Computed values

At the PET-OMat-S (machine-learned potential) level, CaCo2As2 in I4/mmm shows a unit cell volume of 165.1 Å³ and a number of formula units Z of 2.
At the r2SCAN+D3(BJ) level, Sb4Se4Br3Cl in No. 156 shows a unit cell volume (12 atoms) of 354.3 Å³ and a volume per atom of 29.53 Å³.
At the r²SCAN level, Ni3Zn2PtCu9 in No. 8 shows a unit cell volume of 352.7 Å³ and a number of formula units Z of 2.
At the r²SCAN level, Ba3In4Ge4 in No. 71 shows a unit cell volume (22 atoms) of 633.8 Å³ and a volume per atom of 28.81 Å³.